At the GW (G0W0 from PBEsol) level, c-BN (+1% equibiaxial strain in (111)) shows a calculated bandgap energy of 5.98 eV. When unstrained BN (zincblende, F-43m) is measured, the band gap is 6.4 eV (300 K).
According to r2SCAN, Cs2S3 (Cmc21) has a calculated bandgap energy of 1.69 eV.
According to r2SCAN, FrRaBiThO6 (P4/nmm) has a calculated bandgap energy of 2.07 eV.
At the r²SCAN+rVV10 level, RbBr3 (P2_1) shows a calculated bandgap energy of 2.36 eV.
According to r2SCAN, Pr2ScRhO6 (Pmc2_1) (remark: 4f levels left out) has a calculated bandgap energy of 0.96 eV.
At the GW (G0W0 from PBE) level, SnSiC2 (I-42d) shows a calculated bandgap energy of 1.89 eV.
At the HSE06 level, KBrO3 (R3m) shows a calculated bandgap energy of 5.19 eV.
According to HSE06, RbN4Br (I4/mmm) has a calculated bandgap energy of 4.09 eV.
According to TPSS, AlScIn2N4 (I-4m2) has a calculated bandgap energy of 0.86 eV.
According to GW (G0W0 from PBE), LiBeP (P4/nmm) has a calculated bandgap energy of 1.90 eV.
According to HSE06@PBE, SrCaO2 (P4/mmm) has a calculated bandgap energy of 5.21 eV.
According to HSE06, PdAsSe (P2_13) has a calculated bandgap energy of 0.00 eV.
At the HSE06 level, Al2BP3O12 (C2) shows a calculated bandgap energy of 8.10 eV.
At the PBE0 level, TaBO4 (I4_1/amd) shows a calculated bandgap energy of 6.04 eV.
According to r2SCAN, B2NAs (P-4m2) (under an applied pressure of 9 GPa) (remark: doubtful: the gap is so narrow that the bands may be crossed or inverted) has a calculated bandgap energy of 0.07 eV.
At the rev-vdW-DF2 level, KLiTa2O6 (R3) shows a calculated bandgap energy of 2.64 eV.